Calculated properties

Crystal & Symmetry & Theory & Result \\
\hline
MgO$_2$Sn & P4mm & PBE+D3(BJ) & cell volume V 68.78 Å³; number of atoms in the cell 4 \\
CoFeO$_5$V & Cmc2$_1$ & r2SCAN+U & volume of the unit cell 817.3 Å³; number of atoms in the cell 64 \\